Crystal  Space group  Case  Theory  Remark  Result
CuAuV2  No. 99  -  PET-MAD-S 1.6 (machine-learned potential)  -  lowest optical phonon at the zone centre (negative if imaginary) 136.9 cm⁻¹
C16H15Br3S2  No. 2  -  r2SCAN+rVV10  -  electrons per atom (filled shells, C 2p) 3.1; electrons per atom (filled shells, H 1s) 0.7; band centre from the valence band top (filled shells, H 1s) -5.36 eV; electrons per atom (filled shells, S 3p) 3.9; band centre from the valence band top (filled shells, S 3p) -4.23 eV; electrons per atom (filled shells, Br 4p) 5.0
Ca3Al3TaSi2O14  P321  -  r2SCAN  -  hole mass (in the ab plane) 13 m_e; hole mass (along c) 2.4 m_e
Im-3m sodium(100)/Fm-3m magnesium oxide (100) stack, lattice match 2  -  -  r2SCAN+rVV10  this method failed a lab check: work of separation  work of separation 0.235 J/m²
F-43m ZnSe(100) on P63mc ZnS(10-10)  -  -  r2SCAN+rVV10 with HSE06 band edges  -  valence offset (film less substrate) 0.819 eV; conduction offset (film less substrate) -0.281 eV
Sc4PtCu3  R-3m  -  r2SCAN  -  absorption of a small sphere in water (400 to 700 nm) 28 μm²/μm³; absorption of a small sphere in water (700 to 1350 nm) 7.2 μm²/μm³
HfTa2AlC2  P63/mmc  -  PBEsol+DMFT at 600 K with a fixed double counting, paramagnetic  -  paramagnet's gap by DMFT 0.0 eV; mass enhancement by DMFT 1.05; electronic heat capacity coefficient γ by DMFT, per formula unit 3.8 mJ/(mol K²); largest instantaneous local moment along one axis by DMFT 1.65 μB; paramagnet's largest lasting local moment along one axis by DMFT 0.05 μB
Ca5SrO6  No. 12  O self-interstitial (O_i)  r2SCAN with HSE06 band edges  -  emission width at 300 K (hole capture at charge -2) 0.68 eV